According to r²SCAN, tetragonal Sc₄Au₃Cu in P4/mmm ((001)-plane biaxial strain: -0.75%) (remark: doubtful) has an energy relative to the unstrained cell of 1.245 meV/atom.
According to HSE, tetragonal YPd₂SiP in I4mm has a density of states within about 0.4 eV of the Fermi level of 0.279 states/eV per atom.
According to r2SCAN with HSE06 band edges, a carbon atom occupying a nitrogen lattice site in monoclinic Hf₃O₃N₂ in Cm (2a site at x = 0.56, y = 0, z = 0.36, growth conditions giving the lowest defect formation energy) (remark: further charges may be stable) has a formation energy with Fermi level at valence band top (charge +1) of 2.07 eV, a formation energy with Fermi level at valence band top (charge 0) of 3.15 eV and a formation energy with Fermi level at valence band top (charge -1) of 4.67 eV.
At the r²SCAN level, monoclinic Cs₂KAsO₄ in P2₁/m shows an elastic constant (C44) of 12.5 GPa, an elastic constant (C55) of 13.8 GPa, an elastic constant (C66) of 7.1 GPa, an elastic constant (C15) of 2.8 GPa, an elastic constant (C25) of 1.4 GPa and an elastic constant (C35) of 6.3 GPa.
At the HISS level, tetragonal HfAuSi₂ in P4/nmm (remark: doubtful: the k-mesh, or the interpolation on it, may be too coarse) shows a density of states within about 0.2 eV of the Fermi level of 0.355 states/eV per atom.
According to r2SCAN + SOC, hole transport in orthorhombic LuBiO₃ in Pnma has a Seebeck coefficient at 300 K (doping 1e+18 per cm³) of 566 μV/K, a Seebeck coefficient at 300 K (doping 1e+19 per cm³) of 369 μV/K, a Seebeck coefficient at 300 K (doping 1e+20 per cm³) of 186 μV/K and a Seebeck coefficient at 300 K (doping 1e+21 per cm³) of 74 μV/K.
According to GGA-PBEsol, TaNbSe5 in P4/nmm (remark: without LO-TO splitting) has a highest zone-center phonon frequency of 331 cm-1.
According to r²SCAN, tetragonal Fe₅Al₂Si(101) in I4/mmm (terminated by a half-occupied layer of Fe over Fe and Al) has an outer atoms move out from slab middle (Fe) of -0.24 Å.
According to r2SCAN+U shifted to the HSE06 gap, trigonal Ba₃MnRu₂O₉ in P3̄m1 has a theoretical onset above band gap of 0.13 eV, an onset of direct absorption at 10 per μm of 2.44 eV, a direct absorption at 589 nm of 2.4 per μm and an efficiency of an ideal solar cell 0.5 μm thick by direct absorption of 20.2 %.
According to r²SCAN, cubic Y₄IrIn in F4̄3m has a rms displacement along one axis at 0 K (Y) of 0.042 Å, a rms displacement along one axis at 0 K (Ir) of 0.035 Å and a rms displacement along one axis at 0 K (In) of 0.041 Å.
According to r²SCAN, orthorhombic La₃Ag in Imm2 has a unscreened plasma energy of free electrons of 2.66 eV, a least unscreened plasma energy over polarisations of 2.56 eV, a lowest plasmon of 10.01 eV, a plasmonic quality −ε1/ε2 at 633 nm of 0.79, a sunlight absorbed by an opaque piece of 30 % and a daylight through a 10 nm film of 25 %.
According to r²SCAN, orthorhombic Zr₂RhSi in Amm2 has an absorption of a small sphere in water (400 to 700 nm) of 14 μm²/μm³ and an absorption of a small sphere in water (700 to 1350 nm) of 4.0 μm²/μm³.
At the PET-OMat-S (machine-learned potential) level, rhombohedral HfZrTi₂N₄ in R3̄m shows a bulk modulus of 249 GPa.
At the HSE level, orthorhombic TiIBr₂ in Amm2 shows a theoretical band gap of 2.32 eV.
At the GGA-PBEsol level, tetragonal HfTiSi₂S₈ in I4̄m2 (-2.25% strain along the [100] axis, no transverse cell relaxation) (remark: doubtful) shows a mean electronic relative permittivity of 11.27 and a long-wavelength refractive index (mean over directions) of 3.356.
At the r2SCAN+rVV10 level, hexagonal Ba₂PdAuSb₂ in P6̄m2 shows a shear modulus of 27.3 GPa, a Young's modulus of 70.6 GPa, a Poisson ratio of 0.29, a density of 7.52 g/cm³, a hydrostatic bulk modulus of 53.4 GPa and a universal anisotropy index of 0.28.
At the HSEsol level, monoclinic Ca₈Hf₃GeO₁₆ in P2₁/m shows a net magnetic moment of 0.00 μB/atom.
At the r²SCAN level, orthorhombic ZrGa in Cmcm shows a plasma frequency of 4.09 eV, a rms Fermi velocity of 4.82 ×10⁵ m/s, a resistivity times mean free path of 14.6 ×10⁻¹⁶ Ω m², a lowest plasma frequency of 2.93 eV, a highest plasma frequency of 5.45 eV and a resistivity times mean free path along best axis of 7.83 ×10⁻¹⁶ Ω m².
According to r2SCAN+rVV10, K2Pa2Se5 in Cmce has a volume of 27.6 Å³/atom.
According to r²SCAN, Mg2Pt2Ge in C2/c has a permittivity at 633 nm (ε1) of -2.8 and a permittivity at 633 nm (ε2) of 18.
According to r²SCAN, orthorhombic Ni₄GeSi in Pnma has a reflectance (450 nm) of 51 %, a reflectance (550 nm) of 55 %, a reflectance (633 nm) of 56 % and a reflectance (650 nm) of 57 %.
According to r²SCAN, orthorhombic V₂RhIr in Amm2 has a permittivity at 633 nm (ε1) of 15 and a permittivity at 633 nm (ε2) of 44.
At the r²SCAN level, rhombohedral TaNbAuC in R3m shows an interband ε2 (0.5 eV) of 16, an interband ε2 (0.75 eV) of 26, an interband ε2 (1 eV) of 25, an interband ε2 (1.25 eV) of 30, an interband ε2 (1.5 eV) of 32 and an interband ε2 (2 eV) of 19.
At the r²SCAN level, orthorhombic Ti₂RhGa in Cmmm shows a volume of 15.1 Å³/atom.
According to HSE, rhombohedral ZrNb₃O₆(213̄4) in R3̄ (terminated by Zr₀.₅Nb₀.₅O₂ (out of ZrNb₃O₆) over Zr₀.₅Nb₂.₅O₄ (out of ZrNb₃O₆) and ZrNb₃O₆, from the bulk band edges) has a surface electron affinity of 1.88 eV.
According to r²SCAN, tetragonal ScZr₂Zn in I4/mmm has a states at the Fermi level of 0.75 per eV per atom.
According to r2SCAN+rVV10, monoclinic As₂Te₅ in C2/m has a volume of 31.1 Å³/atom.
At the HSE06 + SOC level, negative charge carriers (e⁻) in monoclinic SbS₂ in C2/m shows a Seebeck coefficient at 300 K (doping 1e+18 per cm³) of -531 μV/K, a Seebeck coefficient at 300 K (doping 1e+19 per cm³) of -334 μV/K, a Seebeck coefficient at 300 K (doping 1e+20 per cm³) of -143 μV/K and a Seebeck coefficient at 300 K (doping 1e+21 per cm³) of -35 μV/K.
According to r2SCAN+rVV10, triclinic Sn₄Si₂TeSe₂S₅(100) in P1 has a surface energy of 0.32 J/m2.
At the r2SCAN's bands fitted to HSE06's (with spin-orbit coupling) level, rhombohedral Li₂HfTiIr₂GeSi in R3m (temperature: 900, bands: hse06, carriers: holes, doping: 19) shows a band gap of the bands used, in HSE06 with spin-orbit coupling of 1.81 eV.
According to r²SCAN, monoclinic Nb₂V₄Zn₃N₃ in C2/c has a nearest neighbours (V–N) of 1.93 Å, a nearest neighbours (Nb–N) of 2.21 Å and a nearest neighbours (Zn–Zn) of 2.53 Å.
At the r²SCAN level, Sr2CuNiCoFeN4 in P21/m shows a density of 5.08 g/cm³, an energy above competing phases of 131 meV/atom and a cohesive energy of 4.38 eV/atom.